HSE06 gives CdNb₂O₆ (Amm2, orthorhombic) a volume of the conventional unit cell of 352.4 Å³ and a number of atoms in the cell of 18.
HSE06 gives HfS₆V₃ (R3̄, rhombohedral) a unit-cell volume (hexagonal axes) of 1169 Å³ and a number of formula units Z of 6.
PBEsol gives Nb₅Ta₂ (I4/mmm, tetragonal) a cell volume V (Z = 2) of 245.8 Å³.
r2SCAN+U+rVV10 gives Cl₂FeGaO₂ (P2₁, monoclinic) a cell volume V of 238.9 Å³ and a number of atoms in the cell of 12.
r²SCAN gives marcasite-type NiSb₂ a volume of the unit cell (Z = 2) of 126.8 Å³.
PBEsol predicts that GaIn₅P₃Sb₃ (P3m1, trigonal) has a unit cell volume of 347.0 Å³ and a number of formula units Z of 1.
LDA predicts that AsMoP₂TaW (Cm, monoclinic) has a cell volume V of 357.8 Å³ and a number of atoms in the cell of 24.
r2SCAN+U+rVV10 gives Cs₂F₅Mn (C2, monoclinic) a cell volume V of 587.2 Å³ and a number of formula units Z of 4.